First-principles data

According to r²SCAN+DMFT at 600 K with a fixed double counting, paramagnetic, C14 Laves phase NbFe2 (double counting: fixed, bands: r2scan, kelvin: 600) has a charge gap of the paramagnetic DMFT solution of 0.0 eV.
According to r²SCAN, Zr4C3 (C2/m) has a resistivity × MFP, worst axis of 56.2 ×10⁻¹⁶ Ω m².
According to PET-OMAD-S (machine-learned potential), HfCoNiSi3 (R3m) has a V/N of 14.3 Å^3/atom.
According to r²SCAN+rVV10, NaOsCl6 (P42/m) has a cohesive energy Ec including the spin-orbit interaction of 3.19 eV/atom.
At the r²SCAN+rVV10 level, Ge0.38Se0.34As0.28 glass (remark: a learned potential made the glass; this method failed its lab check; its conductivities tend to be low) shows an Allen–Feldman thermal conductivity κAF at T = 100 K of 0.178 W/(m·K), an Allen–Feldman thermal conductivity κAF at T = 150 K of 0.191 W/(m·K), an Allen–Feldman thermal conductivity κAF at T = 200 K of 0.197 W/(m·K), an Allen–Feldman thermal conductivity κAF at T = 250 K of 0.200 W/(m·K), an Allen–Feldman thermal conductivity κAF at T = 400 K of 0.203 W/(m·K) and an Allen–Feldman thermal conductivity κAF at T = 500 K of 0.204 W/(m·K).
At the HSE level, Bi2CoRhO6 (P21/c) shows a calculated E_gap of 0.47 eV.
According to MACE-MPA-0 (machine-learned potential), HfSi6C2Ge5 (R3m) has a softest optical mode frequency at q = 0 (negative if unstable) of 28.86 cm^-1.
According to r²SCAN, Na2PdSe2 (Cmc21) has a Frohlich constant for electrons of 1.55, an electron-polaron binding energy Eb of 34 meV, a polaronic electron mass of 0.89 m_e, a valence-band Fröhlich constant of 1.72, a h⁺ polaron binding energy of 37 meV and a hole-polaron mass m_pol of 1.7 m_e.
According to GW (G0W0 from r²SCAN), indium(I) chloride (InCl) (Fm-3m) has a calculated E_gap of 2.27 eV.
According to r²SCAN, a Be(Ga)-Si(As) pair in zinc blende gallium arsenide has a lowest calculated energy vs. the NN pair (charge -2, separation 4.7 Å) of -0.35 eV.
According to r²SCAN, RuZn8 (I4/mmm) has a bulk modulus of 117 GPa.
At the GGA-PBEsol level, Hf2MoRu (P4/mmm) shows a heat of formation of -0.37 eV/atom.